First-principles data

According to NEVPT2, trigonal MgPdTeO6 (No. 149) has an energy of Ni²⁺'s ³T2 band of 0.78 eV, an energy of Ni²⁺'s ³T1(F) band of 1.33 eV and an energy of Ni²⁺'s ³T1(P) band of 3.03 eV.